Simulation summary

Q: What does GGA-PBEsol give for hexagonal Hf6InPb (P-6m2)?
A: The density of electronic states g(E) within roughly 0.4 eV on either side of the Fermi level is 0.796 states/eV per atom, the polycrystalline shear modulus in the Voigt-Reuss-Hill approximation is 44.77 GPa, the VRH Young's modulus is 118.8 GPa, the maximum zone-centre phonon frequency ω_max of the modelled cell is 154.0 cm⁻¹, the ν_H is 0.327 and the longitudinal wave speed c_L in a polycrystal is 3.577 km/s.

Q: What does r²SCAN give for rhombohedral CaPd2Sb (R-3m)?
A: The Pd–Sb nearest-neighbor distance is 2.70 Å and the Ca–Pd nearest-neighbor distance is 2.91 Å.

Q: What does r2SCAN+rVV10 give for Ge2Ga2S5 (P-3m1)?
A: The volume per atom is 19 A^3/atom.

Q: What does PET-MAD-S 1.6 (machine-learned potential) give for orthorhombic ordered Ge0.5Sn2.5C (Pmm2)?
A: The lowest Γ-point phonon frequency excluding acoustic modes (imaginary reported as negative) is 32.55 cm⁻¹.

Q: What does r2SCAN0 give for orthorhombic Ba2Ge2O8Ti (Cmm2)?
A: The static ε_r is 20.

Q: What does r2SCAN+U give for orthorhombic Ba2BiCoO5 (Cmc21)?
A: The heat of formation is -2.0 eV atom⁻¹.

Q: What does HSE12s give for a (10-10)-oriented surface of trigonal MgO3Zn2 (P-3m1) (5.2 Å film)?
A: The surface EA is 4.5 eV.

Task: estimate the r²SCAN result for hexagonal Al6Sc2Zr (P6/mmm).
Answer: Fermi-level density of states 0.30 per eV per atom